PET-MAD-S 1.6 (machine-learned potential) gives BaWO3 in Pm-3m a unit cell volume of 66.17 Å³, a number of atoms in the cell of 5 and a volume per atom of 13.23 Å³.
r2SCAN meta-GGA gives Sr2MgCdAs2Se in P63mc a unit cell volume of 380.1 Å³ and a number of atoms in the cell of 14.
r2SCAN+rVV10 predicts that 1T-VS2 has a unit cell volume (Z = 1) of 52.77 Å³.
HISS gives TaWN2 in Imm2 a volume of the unit cell of 163.9 Å³ and a number of atoms in the cell of 16.
vdW-DF3-opt2 predicts that ordered PtAl0.75Ga0.25 in Im-3m has a volume of the unit cell (16 atoms) of 234.1 Å³ and a volume per atom of 14.63 Å³.
r2SCAN+rVV10 gives MoVP2Cl2 in P-6m2 a unit cell volume (Z = 1) of 103.1 Å³.
PBE+D3(BJ) gives ordered WS1.5Se0.5 in Cm a volume of the conventional unit cell (12 atoms) of 215.9 Å³.
PET-OMAD-S (machine-learned potential) predicts that Ba4PI5 in C2/m has a volume of the conventional unit cell (Z = 2) of 921.9 Å³ and a volume per atom of 46.09 Å³.
r2SCAN meta-GGA gives TiHfGaAl in Pmmm a volume of the conventional unit cell of 68.13 Å³ and a number of formula units Z of 1.
OFR2 gives MnSi2 in Fm-3m a unit cell volume (12 atoms) of 165.7 Å³.
SevenNet-0 (machine-learned potential) gives BaSrHf2O6 in Cmmm a unit cell volume of 289.3 Å³ and a number of formula units Z of 2.
DFT (PBE) predicts that Zr3Os in Fm-3m has a volume of the unit cell of 311.8 Å³ and a number of formula units Z of 4.
DFT (PBE) gives BaHf(BO3)2 in R-3m a volume of the conventional unit cell (hexagonal axes, Z = 3) of 401.7 Å³.
r2SCAN meta-GGA gives ordered Hf1.5Zr0.5CSe in P3m1 a conventional cell volume of 128.1 Å³ and a number of atoms in the cell of 8.
r2SCAN meta-GGA gives Li5RhZn2 in Pbam a volume of the conventional unit cell (16 atoms) of 234.4 Å³.
DFT (PBE) gives Mg2TlAl in F-43m a unit cell volume (Z = 4) of 368.9 Å³.
rev-vdW-DF2 gives Pt7Cu in Fm-3m a unit cell volume (32 atoms) of 482.5 Å³.
DFT (PBEsol) predicts that MnWCo3 in Cc has a cell volume of 229.3 Å³ and a number of formula units Z of 4.
HSE06 hybrid DFT gives MgTe in Pm-3m a volume of the conventional unit cell of 50.42 Å³ and a number of formula units Z of 1.
r2SCAN meta-GGA gives ScBiS in P4/nmm a cell volume (6 atoms) of 142.1 Å³.
DFT (PBEsol) predicts that PdSeS in Pca21 has a unit cell volume of 231.3 Å³, a number of atoms in the cell of 12 and a volume per atom of 19.27 Å³.
DFT (PBEsol) predicts that K2NaRhH6 in P-3m1 has a cell volume (10 atoms) of 163.1 Å³.
r2SCAN+D3(BJ)-ATM+SOC predicts that ScI3 in R-3 has a cell volume V (hexagonal axes) of 927.0 Å³ and a number of atoms in the cell of 24.
r2SCAN meta-GGA gives NaBrCl2 in P63/mmc a unit-cell volume of 238.5 Å³, a number of formula units Z of 2 and a volume per atom of 29.81 Å³.